Calculated properties

| Compound | Symmetry | System | Method | Remark | Result |
|---|---|---|---|---|---|
| NiY2SiO6 | R-3 | - | GGA-PBEsol | - | enthalpy of formation -2.80 eV per atom |
| C15H10ClNO2 | P-1 | - | HSE06 | - | theoretical VBM–CBM gap 2.56 eV |
| orthorhombic Pd2Pt5Sn | Pbam, No. 55 | - | r²SCAN | - | DOS at the Fermi level (SOC included) 0.77 per eV per atom |
| monoclinic V3WSe8 | Cm, No. 8 | - | r2SCAN+rVV10 shifted to the HSE06 gap | - | RI (589 nm, ⊥ bc plane) 3.54; n (E ∥ c, λ = 589 nm) 3.90; nb(589 nm) 4.24 |
| cubic double perovskite barium yttrium tantalate | - | n-type carriers | r2SCAN with spin–orbit coupling | - | maximum PF/τ at 300 K with a Seebeck coefficient of at least 100 μV/K in magnitude 18 ×10¹⁰ W/(m K² s) |
| NiCu5Zn6 | Cmmm | - | r²SCAN | - | enthalpy of formation -0.13 eV per atom |
| amorphous Hf53Ba35Zr12 oxide | - | - | r2SCAN+rVV10 | a learned potential made the glass | average Z*(Ba) 2.78 e; average Z*(Hf) 4.54 e; average Z*(O) -2.39 e; average Z*(Zr) 4.63 e |
| tetragonal TiTaIn2 | P4/mmm, No. 123 | - | r²SCAN | - | In 5p orbital occupancy per atom 2.4; occupied In 5p band centre relative to EF -3.64 eV |
| trigonal TaMoAs2 | P-3m1, No. 164 | Ti dopant on a Mo site, substituted fraction x = 1/9 | r2SCAN+SOC | doubtful: it includes the strain energy of another functional's geometry | ΔE_sub -1.88 eV |
| orthorhombic rubidium tin tribromide (RbSnBr3) | Pnma, No. 62 | - | r2SCAN+rVV10 | - | incompressibility 19 GPa |
| NaFeW2O8 | P2/c | - | r2SCAN+U | - | electron effective mass 48.00 m₀ |
| monoclinic In3Ga5Se4S4 | Pm, No. 6 | freestanding sheet, thickness 1 layer | PET-OMat-S+D3(BJ) (machine-learned potential) | - | cleavage energy Ecl 0.29 J/m2 |
| tetragonal SrIr2Zn2 | I4/mmm, No. 139 | - | r²SCAN | - | volume per atom 19.1 A^3/atom |
| YScRu | I4mm | - | r²SCAN | - | interband imaginary permittivity ε″ at 0.5 eV 41; interband imaginary permittivity ε″ at 0.75 eV 19; interband imaginary permittivity ε″ at 1 eV 31; interband imaginary permittivity ε″ at 1.25 eV 32; interband imaginary permittivity ε″ at 1.5 eV 27; interband imaginary permittivity ε″ at 2 eV 15 |
| cubic CdCu4In | F-43m, No. 216 | - | LDA | - | theoretical VBM–CBM gap 0.00 eV |
| tetragonal Cu4TiTe4 | I-42m, No. 121 | temperature: 600 K | r²SCAN | - | size of cubic forces relative to harmonic forces in per cent for classical thermal motion 30; four-phonon share of heat-carrying phonon scattering in per cent 17; Wigner coherence term as a percentage of total κL 7 |